{"compound": "SrCuP", "space_group": "P63/mmc, no. 194", "method": "MACE-MPA-0 (machine-learned potential)", "unit cell volume (6 atoms) [Å³]": 125.4}
{"compound": "Be2SnSiAs4", "space_group": "Pc, no. 7", "method": "r²SCAN", "unit cell volume [Å³]": 329.6, "number of formula units Z": 2}
{"compound": "NiRh4CuGa2", "space_group": "P4/mmm, no. 123", "method": "r²SCAN", "unit cell volume (Z = 1) [Å³]": 104.2}
{"compound": "Ca5Al2", "space_group": "Ibam, no. 72", "method": "r²SCAN", "unit cell volume [Å³]": 896.0, "number of formula units Z": 4}
{"compound": "alpha-tantalum hemicarbide", "method": "GGA-PBEsol", "unit cell volume [Å³]": 40.83, "number of formula units Z": 1}
{"compound": "La2NiPt3Ge4", "space_group": "P-4m2, no. 115", "method": "r²SCAN", "unit cell volume (Z = 1) [Å³]": 190.0, "volume per atom [Å³]": 19.00}
{"compound": "ordered Ba0.5Sr0.5NiSi", "space_group": "P4mm, no. 99", "method": "vdW-DF3-opt2", "unit cell volume [Å³]": 145.8, "number of atoms in the cell": 6}
{"compound": "NiInAsO6", "space_group": "P42nm, no. 102", "method": "r²SCAN+rVV10", "unit cell volume [Å³]": 181.3, "number of atoms in the cell": 18}
{"compound": "Hf3Ni4Bi2Sb2", "space_group": "I-42m, no. 121", "method": "r²SCAN", "unit cell volume [Å³]": 449.0, "number of formula units Z": 2}
{"compound": "LiOs2Be7Si2", "space_group": "P3m1, no. 156", "method": "GGA-PBEsol", "unit cell volume (12 atoms) [Å³]": 113.4}
{"compound": "PtTiF7", "space_group": "P1, no. 1", "method": "r²SCAN+rVV10", "unit cell volume [Å³]": 938.9, "number of atoms in the cell": 72}
{"compound": "RuNiGa2", "space_group": "P4/mmm, no. 123", "method": "PET-OMat-S (machine-learned potential)", "unit cell volume (4 atoms) [Å³]": 52.83}
{"compound": "Ag2CdGeS4", "space_group": "Pmn21, no. 31", "method": "r²SCAN+rVV10", "unit cell volume (Z = 2) [Å³]": 361.6}
{"compound": "SrAuP", "space_group": "P-6m2", "method": "MACE-MPA-0 (machine-learned potential)", "unit cell volume [Å³]": 211.0, "number of atoms in the cell": 9}
{"compound": "V6MoFe", "space_group": "Cmmm, no. 65", "method": "GGA-PBEsol", "unit cell volume [Å³]": 205.1, "number of atoms in the cell": 16, "volume per atom [Å³]": 12.82}
{"compound": "CuGeAsTe", "space_group": "R3m, no. 160", "method": "r²SCAN+rVV10", "unit cell volume (hexagonal axes) [Å³]": 290.5, "number of formula units Z": 3}